Q: What does r2SCANh give for MgBeTi2V2O8 (C222_1, orthorhombic)?
A: The magnetic moment is 0.00 μB/formula unit.

Q: What does r2SCAN give for Fe5Al6 (Immm, orthorhombic) (remark: other calculations of this phase find no net moment)?
A: The magnetic moment per formula unit is 7.33 μB.

Q: What does r2SCAN give for ZnV2O4 (I4_1/a, tetragonal) (remark: other calculations of this phase find no net moment)?
A: The magnetic moment is 4.00 μB/formula unit.

Task: estimate the r2SCAN result for RuAsSe (P21/c).
Answer: total spin moment per formula unit 0.00 μB

Q: What does PBEsol give for CoNiSbI (P3m1, trigonal) (remark: another spin order may be lower)?
A: The net moment per formula unit is 2.22 μB.

Task: estimate the BEEF-vdW result for Co2FeSi (Pm-3m) (remark: another spin order may be lower).
Answer: magnetic moment 5.01 μB/formula unit

Task: estimate the PBEsol result for Ca12Si3O16(OH)4 (P-4, tetragonal).
Answer: net moment per formula unit 0.00 μB

Task: estimate the HSEsol result for Ni3Li (Pmm2) (remark: another spin order may be lower).
Answer: magnetic moment per formula unit 1.90 μB

Q: What does r2SCAN give for GdThB8 (Cmmm, orthorhombic)?
A: The total magnetic moment per formula unit is 0.00 μ_B.

Q: What does r2SCAN give for Ti7O6N3 (P-31m, trigonal) (remark: the magnetic order is undecided)?
A: The magnetic moment is 0.6 μB per formula unit.

Task: estimate the PW91 result for Li2NbOsO6 (R3, rhombohedral) (remark: other calculations of this phase find no net moment).
Answer: total magnetic moment per formula unit 2.24 μB

Q: What does r2SCAN give for Sc4BiSb3 (Pm-3m, cubic)?
A: The total spin moment is 0.00 μB/formula unit.

Q: What does PBE give for skutterudite cobalt triarsenide?
A: The total magnetic moment is 0.00 μB per formula unit.

Q: What does HSE06 give for Ba2AuH3 (P-3m1)?
A: The magnetic moment is 0.00 μB/formula unit.

Q: What does MS-PBEl give for Mn2CoGe (F-43m, cubic)?
A: The total spin moment is 8.01 μB/formula unit.

Q: What does HSEsol give for Fe3Co2Ni7 (C2) (remark: another spin order may be lower)?
A: The magnetic moment is 18.56 μB per formula unit.

Task: estimate the r2SCAN result for potassium pentafluoroantimonate(III) (Cmcm, orthorhombic).
Answer: total magnetic moment 0.00 μB per formula unit

Q: What does r2SCAN+U give for Co2V2O5(SeO3)2 (P2_1/m, monoclinic)?
A: The total magnetic moment is 0.00 μB/formula unit.

Task: estimate the r2SCAN result for Ti5MoN6 (C2/m, monoclinic).
Answer: M_tot 0.00 μB per formula unit

Q: What does r2SCAN+rVV10 give for NiB12S11O54 (P1, triclinic) (remark: the magnetic order is undecided)?
A: The M_tot is 2.00 μB per formula unit.

Q: What does LDA give for FePt2Zn (P4/mmm, tetragonal)?
A: The total magnetic moment per formula unit is 3.36 μ_B.

Task: estimate the optB86b-vdW result for NiCr2O4 (Fd-3m).
Answer: magnetic moment 1.00 μB/formula unit

Q: What does r2SCAN+rVV10 give for KTaS3 (Cc)?
A: The M_tot is 0.00 μB per formula unit.

Task: estimate the r2SCAN result for titanium(IV) nitride (P6_3/m, hexagonal).
Answer: total magnetic moment per formula unit 0.00 μ_B